First-principles data

BaNiAc2O5 (Immm) | r²SCAN+U | magnetic moment: 0.00 μB/atom
Pa2Mo3Si4 (P2_1/c) | DFT-r2SCAN | magnetic moment: 0.00 μB/atom
LuAlN2 (P3m1) | r²SCAN+rVV10 | magnetic moment: 0.00 μB/atom
Cs14Cu11O13 (C2) | DFT-r2SCAN (remark: the magnetic order is undecided) | magnetic moment: 0.03 μB/atom